Simulation summary

Cs₈NaAu₆ in No. 148 by r²SCAN → shear modulus 5 GPa, modulus of elasticity in tension 12 GPa
Sr₂ZnSi₃ in No. 69 by r²SCAN → shear modulus 48 GPa, modulus of elasticity in tension 114 GPa